Simulation summary

[r2SCAN meta-GGA] Zn3AgHf2 (space group Fmmm, No. 69): absorption of a small sphere in water (400 to 700 nm) = 17 μm²/μm³, absorption of a small sphere in water (700 to 1350 nm) = 5.7 μm²/μm³
[r2SCAN meta-GGA] HfZr2Ir2CuAl3 (space group Amm2): absorption of a small sphere in water (400 to 700 nm) = 13 μm²/μm³, absorption of a small sphere in water (700 to 1350 nm) = 3.6 μm²/μm³
[r2SCAN meta-GGA] Sc4SeS4 (space group C2/m, No. 12): absorption of a small sphere in water (400 to 700 nm) = 6.7 μm²/μm³, absorption of a small sphere in water (700 to 1350 nm) = 24 μm²/μm³
[r2SCAN meta-GGA] Pr21Fe8C12Bi7 (space group Fm-3m, No. 225): absorption of a small sphere in water (400 to 700 nm) = 13 μm²/μm³, absorption of a small sphere in water (700 to 1350 nm) = 6.2 μm²/μm³
[r2SCAN meta-GGA] ScIrPdAl (space group F-43m): absorption of a small sphere in water (400 to 700 nm) = 22 μm²/μm³, absorption of a small sphere in water (700 to 1350 nm) = 6.2 μm²/μm³
[r2SCAN+rVV10] Ba2PtAuN (space group P4/mmm): absorption of a small sphere in water (400 to 700 nm) = 25 μm²/μm³, absorption of a small sphere in water (700 to 1350 nm) = 13 μm²/μm³
[r2SCAN meta-GGA] V2RhIr5 (space group Amm2): absorption of a small sphere in water (400 to 700 nm) = 5.3 μm²/μm³, absorption of a small sphere in water (700 to 1350 nm) = 2.2 μm²/μm³
[r2SCAN meta-GGA] RhSr3Ge3 (space group Cmcm, No. 63): absorption of a small sphere in water (400 to 700 nm) = 18 μm²/μm³, absorption of a small sphere in water (700 to 1350 nm) = 5.2 μm²/μm³
[r2SCAN meta-GGA] Al8ZrC7 (space group R-3m, No. 166): absorption of a small sphere in water (400 to 700 nm) = 8.3 μm²/μm³, absorption of a small sphere in water (700 to 1350 nm) = 1.1 μm²/μm³
[r2SCAN meta-GGA] CaIrZn (space group C2/m): absorption of a small sphere in water (400 to 700 nm) = 13 μm²/μm³, absorption of a small sphere in water (700 to 1350 nm) = 4.7 μm²/μm³
[r2SCAN meta-GGA] Y3Pd4Al2 (space group C2/m): absorption of a small sphere in water (400 to 700 nm) = 29 μm²/μm³, absorption of a small sphere in water (700 to 1350 nm) = 5.4 μm²/μm³
[r2SCAN meta-GGA] Al3CuCa3Ge2 (space group P-62m, No. 189): absorption of a small sphere in water (400 to 700 nm) = 14 μm²/μm³, absorption of a small sphere in water (700 to 1350 nm) = 3.7 μm²/μm³
[r2SCAN meta-GGA] AlIr4B3 (space group Pmmm, No. 47): absorption of a small sphere in water (400 to 700 nm) = 11 μm²/μm³, absorption of a small sphere in water (700 to 1350 nm) = 7.9 μm²/μm³
[r2SCAN meta-GGA] SnGa2Sc (space group P4/mmm, No. 123): absorption of a small sphere in water (400 to 700 nm) = 12 μm²/μm³, absorption of a small sphere in water (700 to 1350 nm) = 3.4 μm²/μm³
[r2SCAN meta-GGA] Rh2CuGa (space group Fm-3m): absorption of a small sphere in water (400 to 700 nm) = 17 μm²/μm³, absorption of a small sphere in water (700 to 1350 nm) = 6.5 μm²/μm³
[r2SCAN+rVV10] CsBa2SnS4 (space group Cmcm): absorption of a small sphere in water (400 to 700 nm) = 1.9 μm²/μm³, absorption of a small sphere in water (700 to 1350 nm) = 13 μm²/μm³